Mn3Ga2Al2 [C2/m]; r2SCAN meta-GGA; largest local moment: 3.25 μB; volume magnetization μ$_{0M}$: 0.00 T; abs(P(E$_{F}$)): 0.00 %; E(lowest non-FM order) − E(FM): -84 meV per magnetic atom